First-principles data

crystal; space group; functional; result
Pd12 Si6 Sr1; R-3m, rhombohedral; DFT (r2SCAN); "cell volume (hexagonal axes) 919.4 Å³; number of atoms in the cell 57"
CdAlCl4; P-1; HSE06+D3; "unit cell volume 320.9 Å³; number of formula units Z 2"
Cd1 Hg2 S2 Te2 Zn1; Cm, monoclinic; MACE-MPA-0 (machine-learned potential); "unit-cell volume (16 atoms) 477.0 Å³; volume per atom 29.81 Å³"
wurtz-stannite Li2CdGeO4; -; DFT (LDA); "conventional cell volume 180.2 Å³; number of atoms in the cell 16; volume per atom 11.26 Å³"
Ba1 Pd1 Y3; Pm-3m, cubic; mBEEF; volume of the unit cell (Z = 1) 178.5 Å³
CsH2PO4; P21/m; SevenNet-0 (machine-learned potential); "unit cell volume (Z = 2) 246.7 Å³; volume per atom 15.42 Å³"
diamond-cubic germanium; -; SCAN; "unit cell volume 182.1 Å³; number of atoms in the cell 8"
Mn1 Ni1; P-6m2, hexagonal; MEAM (force field); "conventional cell volume 23.46 Å³; number of formula units Z 1"
Ag1 Ca1 Ga1 Sr1; F-43m, cubic; MS0; "unit cell volume 436.6 Å³; number of atoms in the cell 16"
Ge1 In1 Te3; P-31m, trigonal; HSE06+D3(BJ); "conventional cell volume 296.5 Å³; number of formula units Z 2"
half-Heusler LiBeBi; -; DFT (r2SCAN); volume of the conventional unit cell (Z = 4) 237.8 Å³
Ge3 Rh3 Sc2 Zr1; Amm2, orthorhombic; DFT (r2SCAN); cell volume (18 atoms) 296.6 Å³